Simulation summary

At the PBEsol+DMFT level, AuCd-type MoPt shows a Sommerfeld constant of 4.238 mJ/(mol K²). At the PBEsol+DMFT level, rhombohedral ruthenium aluminum oxide RuAlO3 [R-3, #148] shows a Sommerfeld constant of 19.405 mJ/(mol K²). At the PBEsol+DMFT level, tetragonal scandium vanadium silicide ScVSi [P4/nmm, #129] shows a Sommerfeld constant of 13.515 mJ/(mol K²). At the PBEsol+DMFT level, CaCuO2 [Cmmm] shows a Sommerfeld constant of 3.656 mJ/(mol K²). According to PBEsol+DMFT, monoclinic palladium silver gold oxide Pd3AgAu2O6 [P2/m, #10] has a Sommerfeld constant of 13.19 mJ/(mol K²). According to PBEsol+DMFT, tetragonal Ca-Y-Ni compound CaYNi2 [P4/mmm, #123] has a Sommerfeld constant of 6.352 mJ/(mol K²). At the PBEsol+DMFT level, a (11-20) film of TiAgIn (about 9 Å thick) shows a Sommerfeld constant of 8.916 mJ/(mol K²). At the PBEsol+DMFT level, Ca2RuGa3 [R-3m] shows a Sommerfeld constant of 8.814 mJ/(mol K²).